First-principles data

Calculations on MgCu2SiTe3Se (Cm) with WC (remark: doubtful: it includes the strain energy of another functional's geometry) yield a formation energy of -0.3 eV per atom.
With r2SCAN, we obtain for CO4Ti8 (P-4m2) a formation energy of -1.9 eV per atom.
With AM05, we obtain for D022 TaAl3 (I4/mmm) a formation energy of -0.3 eV per atom. As measured, TaAl3 (I4/mmm) has a formation enthalpy of -95.3 kJ/mol, or -0.247 eV/atom (298 K, Knudsen effusion mass spectrometry).
With r2SCAN+rVV10, we obtain for RbNaCu2I4 (I222) a formation energy of -0.8 eV per atom.
With r2SCAN, we obtain for LaMgSc2 (P4mm) a formation energy of 0.0 eV per atom.
With r2SCAN+U, we obtain for BBiMnO4 (Pnma) a formation energy of -2.0 eV per atom.
With PET-OMat-S (machine-learned potential), we obtain for CoMoPt2 (P4/mmm) a formation energy of -0.1 eV per atom.
With r2SCAN, we obtain for V2MoRh3 (P4/mmm) a formation energy of -0.3 eV per atom.
Calculations on AgCLa2 (Cmcm) with r2SCAN yield a formation energy of -0.2 eV per atom.
With r2SCAN, we obtain for NiW4S8 (R3m) a formation energy of -0.8 eV per atom.
Calculations on FeGe2La (Cmmm) with r2SCAN yield a formation energy of -0.5 eV per atom.
Calculations on LiS3Se5 (P1) with rVV10 yield a formation energy of -0.1 eV per atom.
With r2SCAN+rVV10, we obtain for Pb2Te3Tl2 (C2/m) a formation energy of -0.4 eV per atom.
With r2SCAN+rVV10, we obtain for BrFTl (Pm) a formation energy of -1.4 eV per atom.
Calculations on Al9LaSr2 (R-3m) with r2SCAN yield a formation energy of -0.3 eV per atom.
Calculations on Co6NZn2 (Fm-3m) with r2SCAN yield a formation energy of 0.0 eV per atom.
Calculations on BiFeO3 (R-3c) with r2SCAN yield a formation energy of -1.4 eV per atom.
With r2SCAN, we obtain for Se3V2 (P-1) a formation energy of -1.0 eV per atom.
Calculations on HfZrTi2Pd4Cu4Zn4 (I-42m) with PBEsol yield a formation energy of -0.4 eV per atom.
With r2SCAN+rVV10, we obtain for C8H18N2NiO6 (P21) a formation energy of -0.6 eV per atom.
Calculations on Cd2InLiS4 (Cm) with r2SCAN+rVV10 yield a formation energy of -0.9 eV per atom.
Calculations on Fe4PdRu3 (P-6m2) with r2SCAN yield a formation energy of 0.1 eV per atom.
Calculations on Se6Sn3Te (P21/m) with r2SCAN+rVV10 yield a formation energy of -0.3 eV per atom.
With PBEsol, we obtain for BaHf2In2O12Rb3Sb (P3m1) a formation energy of -2.3 eV per atom.